compound & functional & unit-cell volume (Z = 2) [Å³] & volume per atom [Å³] \\
\hline
B8 magnesium telluride & rev-vdW-DF2 & 106.3 & 26.58 \\